First-principles data

Li1 Ni2 P2 (I4/mmm); r2SCAN meta-GGA; Tc (μ* = 0.10) 0.59 K; Tc (μ* = 0.16) 0.00 K